Calculated properties

When the (N<sub>O</sub> + Na<sub>Zn</sub>) complex in wurtzite zinc(II) oxide is calculated with HSE06 (remark: N_O–Na_Zn(+4) may not be converged; the host may rearrange around N_O(+3); a level of Na_Zn may be missing), the binding energy (positive if they attract) (N_O(+3) + Na_Zn(-1) + 2 h⁺ → N_O–Na_Zn(+4)) is 3.14 eV.
When a-Si<sub>22</sub>C<sub>78</sub> (2.014 g/cm3) is calculated with r2SCAN+rVV10 (remark: a learned potential made the glass), the harmonic heat capacity (500 K) is 1.13 J/(g K) and the harmonic heat capacity (600 K) is 1.24 J/(g K).
We ran PET-OMat-S (machine-learned potential) on the Ta-V-Pt compound TaVPt<sub>6</sub> (space group Cmmm) ((001)-plane biaxial strain: +2.4%, cell clamped out of plane) and found that its lowest optical phonon at the zone centre (negative if imaginary) is 41.20 cm⁻¹.
When the Rh-Cu compound Rh<sub>3</sub>Cu (space group P-6m2) is calculated with PET-MAD-S 1.6 (machine-learned potential), the bulk modulus is 223 GPa.